DFT results

At the PBEsol+U level, rhombohedral BiFeO₃ shows a highest polar longitudinal frequency of 575 cm-1.
According to r2SCAN and HSE06, BaAg₂RuF₈ [P2/m] has a highest polar longitudinal frequency of 637 cm-1.
At the r2SCAN meta-GGA level, HfZr3O8 [I-42m] shows a highest polar longitudinal frequency of 740 cm-1.
According to r2SCAN and r2SCAN+rVV10, KTbGeS₄ [P2₁] has a highest polar longitudinal frequency of 447 cm-1.
At the r2SCAN and HSE06 level, BaCuF₄ [Cmc2₁] shows a highest polar longitudinal frequency of 566 cm-1.
At the r2SCAN meta-GGA level, Ga₂Se₂S [Cc] shows a highest polar longitudinal frequency of 415 cm-1.
At the r2SCAN meta-GGA level, melilite-type Na₂LiBe₂F₇ shows a highest polar longitudinal frequency of 1026 cm-1.
At the r2SCAN+U and HSE06 level, NaCrGe2O6 [C2/c] shows a highest polar longitudinal frequency of 954 cm-1.
According to r2SCAN meta-GGA, SrPdPt₂O₆ [Cmmm] has a highest polar longitudinal frequency of 668 cm-1.
According to r2SCAN+U and HSE06, BaNiP₂O₇ [P1̄] has a highest polar longitudinal frequency of 1259 cm-1.
At the r2SCAN+U and HSE06 level, Sr₂CoRuO₆ [C2/m] shows a highest polar longitudinal frequency of 814 cm-1.
According to r2SCAN and r2SCAN+rVV10, ordered CdTe₀.₅Se₀.₂₅S₀.₂₅ [I4̄2m] has a highest polar longitudinal frequency of 270 cm-1.
According to r2SCAN and r2SCAN+rVV10, Ag₂ZnI₄ [Pmn2₁] has a highest polar longitudinal frequency of 187 cm-1.
At the r2SCAN meta-GGA level, ordered W₀.₅Mo₀.₅O₃ [Amm2] shows a highest polar longitudinal frequency of 998 cm-1.
According to r2SCAN meta-GGA, 6H-perovskite Ba₃CaSb₂O₉ has a highest polar longitudinal frequency of 759 cm-1.
According to r2SCAN meta-GGA, PN2H [P212121] has a highest polar longitudinal frequency of 3444 cm-1.